Simulation summary

r²SCAN shifted to the HSE06 gap predicts that YAgCr2O8 [I-4] has a n⊥c (λ = 589 nm) of 2.76 and a n (E ∥ c, λ = 589 nm) of 2.59.
r²SCAN+rVV10 gives amorphous In0.78Ga0.22Ox (remark: a learned potential made the glass) a 300 K min. thermal conductivity (Cahill-Pohl) of 0.89 W m⁻¹ K⁻¹, a Cahill minimum lattice thermal conductivity κ_min at high temperature of 0.99 W m⁻¹ K⁻¹, a longitudinal speed of sound of 4.88 km s⁻¹ and a shear-wave velocity VS of 2.48 km s⁻¹.